Computed values

Sr3Ga2O6 [I4/mmm]; DFT (r2SCAN); cell volume V (Z = 2) 299.0 Å³
CsCl-type YSb; DFT (r2SCAN); cell volume V 54.94 Å³; number of formula units Z 1
LiZn2GaSe4 [I-42m, No. 121]; vdW-DF2; cell volume V (Z = 2) 407.2 Å³
GaSb [P-6m2, No. 187]; MACE-MPA-0 (machine-learned potential); cell volume V 47.56 Å³; number of atoms in the cell 2; volume per atom 23.78 Å³
Bi2AlO2F5 [C2/m, No. 12]; DFT (r2SCAN); cell volume V (Z = 2) 299.6 Å³
Sn3S4Se2 [P3m1, No. 156]; PBE+D3; cell volume V 220.1 Å³; number of formula units Z 1
MgZnO2 [P4/mmm, No. 123]; MACE-MPA-0 (machine-learned potential); cell volume V 39.77 Å³; number of formula units Z 1
CeNi2Si2 [I4/mmm, No. 139]; SevenNet-0 (machine-learned potential); cell volume V 154.8 Å³; number of atoms in the cell 10
CeAu6Si2 [P4/mmm]; DFT (PBEsol); cell volume V 160.0 Å³; number of formula units Z 1
L12 TiZn3; LAK; cell volume V 61.02 Å³; number of atoms in the cell 4
TaIr3Al2 [P4/mmm]; hybrid DFT (HSE06); cell volume V (6 atoms) 84.43 Å³; volume per atom 14.07 Å³
Cs2Zn2BiP [P-6m2, No. 187]; DFT (PBEsol); cell volume V (Z = 1) 197.5 Å³
Pd7Au3 [C2/m, No. 12]; DFT (r2SCAN); cell volume V 313.6 Å³; number of formula units Z 2
Sc2O2(SO4) [P-4]; PBE0; cell volume V 103.7 Å³; number of atoms in the cell 9
Hf2TiWSi8 [C222, No. 21]; PET-OMAD-S (machine-learned potential); cell volume V 351.3 Å³; number of formula units Z 2; volume per atom 14.64 Å³
Zr4CoSe8 [C2/m, No. 12]; DFT (PBEsol); cell volume V 556.0 Å³; number of atoms in the cell 26; volume per atom 21.38 Å³